Formula, Space group, Method, Remark, Result
VTaC2, P-6m2, PBEsol, -, volume of the unit cell 39.50 Å³; number of formula units Z 1; volume per atom 9.875 Å³
BaCu2Se2, "Pnma, orthorhombic", PET-OMAD-S (machine-learned potential), -, volume of the unit cell 416.6 Å³; number of atoms in the cell 20
ScTi2N3, "P-3m1, trigonal", r2SCAN, -, volume of the unit cell 60.12 Å³; number of formula units Z 1
MoTc2P12, "C2/c, monoclinic", r2SCAN, -, volume of the unit cell (60 atoms) 930.0 Å³
Rb2InBi, "Cmcm, orthorhombic", r2SCAN+SOC, -, volume of the unit cell 676.7 Å³; number of formula units Z 4
Zr2(PO4)2(SO4), Pc, r2SCAN+rVV10, -, volume of the unit cell (Z = 4) 982.6 Å³; volume per atom 14.45 Å³
Ta2NbCN2, "Pm, monoclinic", MACE-MPA-0 (machine-learned potential), -, volume of the unit cell (Z = 1) 70.08 Å³
TiTa3CN3, P3m1, r2SCAN, -, volume of the unit cell (Z = 1) 85.69 Å³
In2Ga2PSbAs2, "C2, monoclinic", PBEsol, -, volume of the unit cell 417.2 Å³; number of atoms in the cell 16; volume per atom 26.08 Å³
NaBa2Nb5O15, P4bm, HSE06, -, volume of the unit cell (46 atoms) 627.0 Å³
SrNi4O8, "R-3m, rhombohedral", CHGNet 0.3.0 (machine-learned potential), -, volume of the unit cell (hexagonal axes) 508.8 Å³; number of formula units Z 3
Be2Si2SbAs3, "P1, triclinic", r2SCAN, -, volume of the unit cell (16 atoms) 324.3 Å³
PtGe3Se4Te4, "Cm, monoclinic", rVV10, -, volume of the unit cell 623.2 Å³; number of formula units Z 2
ZrH2I2, "C2/m, monoclinic", optB86b-vdW, -, volume of the unit cell (Z = 4) 502.8 Å³; volume per atom 25.14 Å³
AgAlSTe, "I212121, orthorhombic", PBEsol, -, volume of the unit cell (16 atoms) 398.5 Å³; volume per atom 24.91 Å³
Sc4IrAu2Zn, "R-3m, rhombohedral", PBEsol, -, volume of the unit cell (hexagonal axes) 433.5 Å³; number of atoms in the cell 24
AuGaS2, "I-42d, tetragonal", HSE06, doubtful: two programs disagree under PBEsol, volume of the unit cell (16 atoms) 339.5 Å³
Zr2CSi, "P63/mmc, hexagonal", mBEEF, -, volume of the unit cell 127.9 Å³; number of atoms in the cell 8
LiNiO2, "C2/m, monoclinic", HSE06, -, volume of the unit cell 199.0 Å³; number of formula units Z 6
Ce4B3C5, Pmm2, r2SCAN, -, volume of the unit cell (12 atoms) 159.3 Å³
Rb2MnO4, "Pnma, orthorhombic", r2SCAN+U, -, volume of the unit cell 513.8 Å³; number of formula units Z 4
In7As2Sb5, "R3m, rhombohedral", r2SCAN, -, volume of the unit cell (hexagonal axes) 1398 Å³; number of formula units Z 3
W5Si6, "I4/mmm, tetragonal", r2SCAN, -, volume of the unit cell 304.3 Å³; number of formula units Z 2
MgCu2ZnO4, "Pmmm, orthorhombic", PBE, -, volume of the unit cell 77.80 Å³; number of formula units Z 1
Cs2Sn2Cl5I, "Amm2, orthorhombic", SevenNet-l3i5 (machine-learned potential), -, volume of the unit cell 771.4 Å³; number of atoms in the cell 20
CdIn2Se4, "P-3m1, trigonal", HSE06+D3, -, volume of the unit cell (Z = 2) 372.5 Å³
D019 V3Sn, "P63/mmc, hexagonal", MACE-MPA-0 (machine-learned potential), -, volume of the unit cell (Z = 2) 123.6 Å³
Ni3CuAl4, "Cmmm, orthorhombic", PBEsol, -, volume of the unit cell (Z = 2) 191.9 Å³
Na2CoO3, "Fddd, orthorhombic", r2SCAN+U, -, volume of the unit cell 951.4 Å³; number of formula units Z 16
ordered Ba1.5Sr0.5Ge, "P21/m, monoclinic", r2SCAN, -, volume of the unit cell 452.4 Å³; number of atoms in the cell 12
Ca8Mn15BeP16, "P3m1, trigonal", r2SCAN, -, volume of the unit cell 770.8 Å³; number of atoms in the cell 40
NiAs-type MgTe, P63/mmc, r2SCAN+rVV10, -, volume of the unit cell (4 atoms) 104.0 Å³